DFT results

Compound & Symmetry & Functional & Remark & Result & experimental value \\
\hline
UInI6 & R-3 & r2SCAN+U & - & E_hull 77 meV per atom; crystallographic density D_x 5.48 g/cm³ & - \\
MoNaK2F6 & Fm-3m & r2SCAN+U & - & E_hull 8 meV per atom; crystallographic density D_x 3.37 g/cm³ & density = 3.2 g/cm³ (elpasolite, powder) \\
Pb2Cs3I3Br4 & Immm & r2SCAN+rVV10 & - & E_hull 54 meV per atom; cohesive energy E_c 2.98 eV/atom; crystallographic density D_x 4.51 g/cm³; ΔH_f (incl. SOC) -1.363 eV/atom & - \\
SnThI6 & P-31c & r2SCAN+rVV10 & - & E_hull 39 meV per atom; cohesive energy E_c 3.35 eV/atom; crystallographic density D_x 5.32 g/cm³; ΔH_f (incl. SOC) -1.017 eV/atom & - \\
UY3Na4S8 & R-3m & DFT-r2SCAN & - & E_hull 7 meV per atom; cohesive energy E_c 4.90 eV/atom; crystallographic density D_x 3.84 g/cm³; ΔH_f (incl. SOC) -2.035 eV/atom & - \\
alpha-VAgO3 & C2/c & DFT-r2SCAN & - & E_hull 5 meV per atom; cohesive energy E_c 5.06 eV/atom; crystallographic density D_x 4.76 g/cm³ & VAgO3 (orthorhombic): density = 5200 kg/m³ \\
Zr2ON2 & P1 & DFT-r2SCAN & - & E_hull 0.0 meV per atom; cohesive energy E_c 7.16 eV/atom; crystallographic density D_x 5.76 g/cm³ & - \\
InScPbCl6 & P312 & r2SCAN+rVV10 & - & E_hull 45 meV per atom; cohesive energy E_c 3.77 eV/atom; crystallographic density D_x 3.50 g/cm³; ΔH_f (incl. SOC) -1.748 eV/atom & - \\
Tl4La3CeSe8 & R-3m & r2SCAN+rVV10 & - & E_hull 0.0 meV per atom; cohesive energy E_c 4.63 eV/atom; crystallographic density D_x 6.61 g/cm³; ΔH_f (incl. SOC) -1.590 eV/atom & - \\
K2Y2US6 & C2/m & r2SCAN+rVV10 & - & E_hull 20 meV per atom; cohesive energy E_c 5.26 eV/atom; crystallographic density D_x 3.70 g/cm³; ΔH_f (incl. SOC) -2.075 eV/atom & - \\
C15H12BrClN2O3 & Cc & r2SCAN+rVV10 & - & E_hull 323 meV per atom; cohesive energy E_c 5.00 eV/atom; crystallographic density D_x 1.79 g/cm³ & - \\
C12H16O3 & P21 & r2SCAN+rVV10 & - & E_hull 151 meV per atom; cohesive energy E_c 4.73 eV/atom; crystallographic density D_x 1.36 g/cm³ & - \\
RhIn3Na3O8 & R-3m & DFT-r2SCAN & - & E_hull 29 meV per atom; cohesive energy E_c 4.24 eV/atom; crystallographic density D_x 5.55 g/cm³ & - \\
GdCa3Sb3 & Cc & r2SCAN+rVV10 & - & E_hull 0.0 meV per atom; cohesive energy E_c 4.04 eV/atom; crystallographic density D_x 5.15 g/cm³; ΔH_f (incl. SOC) -1.282 eV/atom & - \\
Cr3SeI6Br & P3m1 & r2SCAN+U+rVV10 & - & E_hull 34 meV per atom; crystallographic density D_x 5.31 g/cm³; ΔH_f (incl. SOC) -0.599 eV/atom & - \\
C12H7CuF5N & P-1 & r2SCAN+rVV10 & - & E_hull 388 meV per atom; cohesive energy E_c 5.05 eV/atom; crystallographic density D_x 1.99 g/cm³ & - \\
C15H19NO & P-1 & r2SCAN+rVV10 & - & E_hull 155 meV per atom; cohesive energy E_c 4.76 eV/atom; crystallographic density D_x 1.25 g/cm³ & - \\
HoPm2Tl3Se6 & C2/m & r2SCAN+rVV10 & 4f levels left out & E_hull 2 meV per atom; crystallographic density D_x 7.27 g/cm³; ΔH_f (incl. SOC) -1.561 eV/atom & - \\
PuCdKCl6 & P-31c & r2SCAN+rVV10 & - & E_hull 53 meV per atom; cohesive energy E_c 3.61 eV/atom; crystallographic density D_x 3.70 g/cm³; ΔH_f (incl. SOC) -2.063 eV/atom & - \\
Cs2ZrAg2Po4 & C222 & r2SCAN+rVV10 & - & E_hull 0.0 meV per atom; cohesive energy E_c 3.35 eV/atom; crystallographic density D_x 6.80 g/cm³; ΔH_f (incl. SOC) -0.647 eV/atom & - \\
half-Heusler BiPdCe & - & r2SCAN+rVV10 & - & E_hull 0.0 meV per atom; cohesive energy E_c 4.78 eV/atom; crystallographic density D_x 9.51 g/cm³; ΔH_f (incl. SOC) -0.969 eV/atom & - \\
HgCs2SiCl6 & Fm-3m & r2SCAN+rVV10 & - & E_hull 89 meV per atom; cohesive energy E_c 3.11 eV/atom; crystallographic density D_x 3.85 g/cm³; ΔH_f (incl. SOC) -1.603 eV/atom & - \\
Ba4NaP3O & I4/mcm & r2SCAN+rVV10 & - & E_hull 11 meV per atom; cohesive energy E_c 4.14 eV/atom; crystallographic density D_x 4.49 g/cm³ & - \\
Ca5GeSb2 & Pnma & r2SCAN+rVV10 & - & E_hull 0.0 meV per atom; cohesive energy E_c 3.65 eV/atom; crystallographic density D_x 3.58 g/cm³; ΔH_f (incl. SOC) -1.063 eV/atom & - \\
K2NaSnF8 & P2/m & DFT-r2SCAN & - & E_hull 63 meV per atom; cohesive energy E_c 3.77 eV/atom; crystallographic density D_x 3.03 g/cm³; ΔH_f (incl. SOC) -2.679 eV/atom & - \\
C28H16N10NiS4 & I-4 & r2SCAN+rVV10 & - & E_hull 268 meV per atom; cohesive energy E_c 5.30 eV/atom; crystallographic density D_x 1.68 g/cm³ & - \\
In4Ba5Sb6 & Pmmn & r2SCAN+rVV10 & - & E_hull 0.0 meV per atom; cohesive energy E_c 3.52 eV/atom; crystallographic density D_x 5.67 g/cm³; ΔH_f (incl. SOC) -0.956 eV/atom & - \\
InAc2Rb3O6 & C2/m & DFT-r2SCAN & - & E_hull 65 meV per atom; cohesive energy E_c 4.74 eV/atom; crystallographic density D_x 6.60 g/cm³; ΔH_f (incl. SOC) -2.346 eV/atom & - \\
Cu8GeSe6 & Cc & DFT-r2SCAN & - & E_hull 72 meV per atom; cohesive energy E_c 3.50 eV/atom; crystallographic density D_x 6.34 g/cm³ & Cu8GeSe6 (α, hexagonal): density = 6.6 g/cm³ (experimental density) \\
Ac2CeRb3O6 & C2/m & r2SCAN+U & - & E_hull 4 meV per atom; crystallographic density D_x 6.35 g/cm³ & - \\
Rb2W2O3(O2)4·3H2O & P-1 & DFT-r2SCAN & - & E_hull 133 meV per atom; cohesive energy E_c 4.33 eV/atom; crystallographic density D_x 4.34 g/cm³; ΔH_f (incl. SOC) -1.353 eV/atom & - \\
Cs3TlNi2F9 & P-3m1 & r2SCAN+U & - & E_hull 57 meV per atom; crystallographic density D_x 6.01 g/cm³; ΔH_f (incl. SOC) -2.501 eV/atom & - \\